Computed values

Within PBEsol, harmonic, LuBe5 in P6/mmm (element: Lu) is found to have a 1D u_rms (Lu, 298 K, PBEsol) of 0.067 angstrom.